Computed values

r2SCAN predicts that Rb2Se2O7 (C2/c) has an εs of 6.
PBEsol predicts that cadmium metasilicate (P2_1/c) has an εs of 9.
r2SCAN gives R-niobium pentoxide (C2/m) an εs of 22. Measurements on Nb2O5 (amorphous) find a static permittivity of 40.
r2SCAN predicts that BaCdO2 (R-3m) has an εs of 26.